First-principles data

| Formula | Symmetry | Theory | Result |
|---|---|---|---|
| K2Mg(CO3)2 | R-3m | r²SCAN shifted to the HSE06 gap | refractive index at long wavelengths 1.59; electronic permittivity 2.52; refractive index at 589 nm 1.60; birefringence at long wavelengths 0.149; birefringence at 589 nm 0.157; Abbe number 74 |
| WSe6AtCl6 | P-1 | r²SCAN+rVV10 | electron mass (at 17° from a) 1.8 m_e; electron mass (at 17° from the normal to the ac plane) 3.2 m_e |